Calculated properties

ScTeBr (R3m, rhombohedral) by r2SCAN+rVV10 -> conventional cell volume (hexagonal axes) 274.4 Å³, number of formula units Z 3
alpha-caesium chloride (Pm-3m, cubic) by CHGNet 0.3.0 (machine-learned potential) -> volume of the conventional unit cell (Z = 1) 75.41 Å³
TaNbW2SeS7 (Pm, monoclinic) by GFN1-xTB (tight binding) -> volume of the unit cell 203.6 Å³, number of atoms in the cell 12
Ru3PtNiAl5 (P4mm, tetragonal) by MACE-MPA-0 (machine-learned potential) -> cell volume 134.6 Å³, number of formula units Z 1, volume per atom 13.46 Å³